First-principles data

r²SCAN+rVV10 with HSE06 band edges gives cubic indium antimonide (110) deposited on trigonal Sm2O2Se (01-11) (remark: 4f levels left out) a band offset VBM(InSb) − VBM(Sm2O2Se) of 1.36 eV and a band offset CBM(InSb) − CBM(Sm2O2Se) of -1.52 eV.
r²SCAN+rVV10 with HSE06 band edges gives tetragonal yttrium phosphate (100) deposited on hexagonal indium nitride (10-10) a band offset VBM(YPO4) − VBM(InN) of -2.24 eV and a band offset CBM(YPO4) − CBM(InN) of 4.95 eV.